{"compound": "HoTiSi", "space_group": "P4/nmm", "method": "r²SCAN", "bare conduction-electron plasma energy Ep [eV]": 2.82, "minimum unscreened ħω_p over polarizations [eV]": 1.80, "lowest plasmon energy [eV]": 15.63, "solar energy absorption of an opaque layer [%]": 51, "daylight transmittance of a 10 nm film [%]": 24, "hyperbolic window width [eV]": 0.00}
{"compound": "TaCo2B4", "space_group": "Immm", "method": "r²SCAN", "softest optical mode frequency at q = 0 (negative if unstable) [cm^-1]": 171.2}
{"compound": "TlCuHfS3", "space_group": "Cmcm", "system": "temp. 300 K", "method": "r²SCAN", "phononic part of the thermal conductivity [W m-1 K-1]": 1.5, "isotopically pure lattice thermal conductivity [W m-1 K-1]": 1.6, "lattice thermal conductivity κL for 100 nm grains [W m-1 K-1]": 1.4, "phononic thermal diffusivity [mm²/s]": 0.86, "ρc_v [MJ/(m³ K)]": 1.80, "heat-capacity-weighted anharmonic phonon linewidth as a percentage of frequency": 5.1}
{"compound": "diiron carbide (Fe2C)", "space_group": "P-31m", "method": "r²SCAN", "calculated bandgap energy [eV]": 0.0}
{"compound": "aluminum monotelluride (AlTe)", "space_group": "P-6m2", "method": "r2SCAN+rVV10", "shear modulus [GPa]": 15.8, "E [GPa]": 39.1, "Poisson ratio (ν)": 0.24, "theoretical density [g/cm3]": 4.10, "bulk modulus B [GPa]": 21.5, "A^U": 2.3}
{"compound": "ZnGa6Al2", "space_group": "P-6m2", "method": "r²SCAN", "Vzz(Al) [×10²¹ V/m²]": 0.78, "EFG asymmetry parameter η at the Al site": 0.00, "modulus of the aluminum nuclear quadrupole coupling e²Qq/h [MHz]": 2.77, "highest NQR transition frequency for Al [MHz]": 0.831}
{"compound": "Sr3YFeN4", "space_group": "P21/m", "method": "r²SCAN", "theoretical density [g/cm3]": 4.71, "formation energy ΔEcp relative to the most competing phases [meV/atom]": 57, "cohesive energy per atom [eV/atom]": 4.71}
{"compound": "ZnIn9Bi2", "space_group": "P4/mmm", "method": "r²SCAN", "Re εr at 633 nm wavelength": -35, "imaginary part of the relative permittivity at 633 nm": 22}
{"compound": "Li3MgMo2Pd18", "space_group": "I4mm", "method": "r²SCAN", "theoretical density [g/cm3]": 10.14, "average nearest-neighbor distance [Å]": 2.713, "cell parameter a [Å]": 5.503, "c lattice constant [Å]": 23.28, "average distance from the Mo site to its 12 nearest neighbors [Å]": 2.727}
{"compound": "Cu2SnP2", "space_group": "I-42d", "method": "r²SCAN", "cell volume per atom [Å³ per atom]": 18}
{"compound": "Ti2Ni2GaSb", "space_group": "I-42d", "system": "temp. 300 K", "method": "r²SCAN", "upper cut-off frequency enclosing 50% of the integrated spectral thermal conductivity κ(ω) [cm^-1]": 75, "upper cut-off frequency enclosing 90% of the integrated spectral thermal conductivity κ(ω) [cm^-1]": 143}
{"compound": "silicon phosphide (SiP)", "space_group": "R-3m", "system": "conduction-band electrons", "method": "r2SCAN+SOC", "remark": "The undoped crystal's own electrons and holes change the coefficient by 10 μV/K or more up to 10¹⁸ per cm³ at 600 K and up to 10¹⁹ at 900 K, and the second set's often at heavier doping and lower temperature too. Those values hang on the gap, and on giving electrons and holes the same relaxation time. r2SCAN usually makes a gap too narrow. HSE06 gives these bands a gap of 1.09 eV", "highest power factor normalised by the relaxation time at 300 K [×10¹⁰ W/(m K² s)]": 31, "highest power factor normalised by the relaxation time at 600 K [×10¹⁰ W/(m K² s)]": 95, "highest power factor normalised by the relaxation time at 900 K [×10¹⁰ W/(m K² s)]": 160}